Calculated properties

Within r2SCAN+rVV10, rock-salt PbTe (Fm-3m) is found to have an isochoric heat capacity (50 K) of 35.8 J/(mol K), an isochoric heat capacity (100 K) of 45.6 J/(mol K), an isochoric heat capacity (200 K) of 48.8 J/(mol K), an isochoric heat capacity (298 K) of 49.4 J/(mol K), an isochoric heat capacity (600 K) of 49.8 J/(mol K) and an isochoric heat capacity (1000 K) of 49.8 J/(mol K). Experiment gives it a heat capacity of 50.5 J/(mol K) (298 K).

Within r²SCAN, HfGa2 (I41/amd) is found to have an isochoric heat capacity (50 K) of 24.9 J/(mol K), an isochoric heat capacity (100 K) of 52.5 J/(mol K), an isochoric heat capacity (200 K) of 67.8 J/(mol K), an isochoric heat capacity (298 K) of 71.7 J/(mol K), an isochoric heat capacity (600 K) of 74.1 J/(mol K) and an isochoric heat capacity (1000 K) of 74.4 J/(mol K).

Cu2ZnGeSe4 (I-4) was studied in r²SCAN, where its isochoric heat capacity (50 K) equals 68.8 J/(mol K), its isochoric heat capacity (100 K) equals 134.4 J/(mol K), its isochoric heat capacity (200 K) equals 178.4 J/(mol K), its isochoric heat capacity (298 K) equals 189.6 J/(mol K), its isochoric heat capacity (600 K) equals 196.8 J/(mol K) and its isochoric heat capacity (1000 K) equals 198.4 J/(mol K).

Within r²SCAN, ScNbO4 (I41/a) is found to have an isochoric heat capacity (50 K) of 14.4 J/(mol K), an isochoric heat capacity (100 K) of 43.8 J/(mol K), an isochoric heat capacity (200 K) of 87.6 J/(mol K), an isochoric heat capacity (298 K) of 111.6 J/(mol K), an isochoric heat capacity (600 K) of 137.4 J/(mol K) and an isochoric heat capacity (1000 K) of 145.2 J/(mol K).